First-principles data

Within r²SCAN and r²SCAN+rVV10, ordered CdTe₀.₂₅Se₀.₇₅ (R3m) is found to have a low-frequency dielectric constant of 10.3.

Within r2SCAN, Pt1 Ru1 Si2 Y1 (I4̄m2) is found to have a Fermi-level DOS projected onto Y 4d orbitals (per eV per Y atom) of 0.61, a Fermi-level DOS projected onto Ru 4d orbitals (per eV per Ru atom) of 0.54, a Fermi-level DOS projected onto Pt 5d orbitals (per eV per Pt atom) of 0.18 and a Fermi-level DOS projected onto Si 3p orbitals (per eV per Si atom) of 0.21.

Within r²SCAN+rVV10, Zn(H2SO4)2(HSO4)2 (P21/c) is found to have an elastic stiffness constant C11 of 49.7 GPa, an elastic stiffness constant C12 of 31.3 GPa, an elastic stiffness constant C13 of 10.4 GPa, an elastic stiffness constant C22 of 73.3 GPa, an elastic stiffness constant C23 of 11.6 GPa and an elastic stiffness constant C33 of 27.1 GPa.

Within r2SCAN, H2 Mg1 Sc2 (I4/mmm) is found to have a modulus of rigidity of 47 GPa and a Young's modulus of 114 GPa.

Cu1 In2 Pd1 (Fm3̄m) was studied in LDA, where its cell volume per atom equals 16.3 A^3/atom.

Au3 La1 Sn1 (Cmcm) was studied in r2SCAN, where its occupation n_5d per La atom equals 2.1, its centre of gravity of the occupied La 5d states with respect to the Fermi energy equals -2.80 eV, its occupation n_4f per La atom equals 0.2, its centre of gravity of the occupied La 4f states with respect to the Fermi energy equals -2.25 eV, its occupation n_5d per Au atom equals 9.6 and its centre of gravity of the occupied Au 5d states with respect to the Fermi energy equals -4.80 eV.

Cl2 Se2 Zr1 (C2/m) was studied in HSE06+D3(BJ), where its theoretical energy gap equals 1.73 eV.

As6 Cu1 Ga1 Mg1 Sn3 (P3m1) was studied in r²SCAN+rVV10, where its theoretical energy gap equals 0.00 eV.